Simulation summary

Within DFT-r2SCAN, NaHoS2 [R-3m] is found to have a mean Bader basin volume (Na) of 9.3 Å³, a mean Bader basin volume (Ho) of 15.1 Å³ and a mean Bader basin volume (S) of 32.5 Å³. Within r2SCAN with HSE06 band edges, a F-for-O substitution (F_O) in monoclinic aluminium niobate (on the 4i (0.37, 0, 0.81) site) (remark: further charges may be stable) is found to have a transition level above valence band (+1/0) of 3.61 eV.